DFT results

Formula & Symmetry & Method & Result \\
\hline
1T-PdSe2 & P-3m1 & rVV10 & volume of the unit cell 63.08 Å³; number of formula units Z 1; volume per atom 21.03 Å³ \\
PbGe & Imm2 & PET-OMAD-S (machine-learned potential) & volume of the unit cell (12 atoms) 378.4 Å³; volume per atom 31.53 Å³ \\
TaNb$_{5}$ & F-43m & OFR2 & volume of the unit cell 439.1 Å³; number of formula units Z 4 \\
Ag6PbO5 & I4mm & GGA-PBE & volume of the unit cell (Z = 2) 398.9 Å³ \\
wurtzite AlN & - & PET-OMAD-S (machine-learned potential) & volume of the unit cell (Z = 2) 41.86 Å³; volume per atom 10.47 Å³ \\
zircon-type GdVO$_{4}$ & - & HSE06 hybrid DFT & volume of the unit cell (24 atoms) 329.9 Å³ \\
PtNi$_{2}$Al & I-4m2 & EAM (force field) & volume of the unit cell 102.9 Å³; number of formula units Z 2; volume per atom 12.86 Å³ \\
wurtzite GaAs & P63mc & GFN1-xTB (tight binding) & volume of the unit cell (4 atoms) 96.25 Å³ \\